Computed values

| formula | space group | theory | remark | result |
|---|---|---|---|---|
| Ba3SeO6 | #148 | DFT-r2SCAN | - | volume of the conventional unit cell (hexagonal axes) 475.2 Å³; number of atoms in the cell 30 |
| ScBN2 | #12 | PET-OMAD-S (machine-learned potential) | - | unit cell volume (16 atoms) 144.1 Å³ |
| URuGa5 | #123 | DFT-r2SCAN | not the ground state; doubtful | volume of the unit cell 126.8 Å³; number of atoms in the cell 7; volume per atom 18.11 Å³ |
| SrMgCu2 | #166 | DFT-r2SCAN | - | volume of the unit cell (hexagonal axes, Z = 3) 275.3 Å³ |
| manganese monotelluride (MnTe) | #225 | DFT (LDA) | not the ground state | conventional cell volume (Z = 4) 161.9 Å³ |
| Hf7IrPd16Sn8 | Fm-3m | DFT-r2SCAN | - | unit cell volume (128 atoms) 2231 Å³ |
| InIrO4 | #13 | DFT-r2SCAN | - | unit-cell volume (Z = 2) 141.2 Å³ |
| Zn7SSe6 | Imm2 | Stillinger-Weber (force field) | - | cell volume (28 atoms) 626.5 Å³; volume per atom 22.38 Å³ |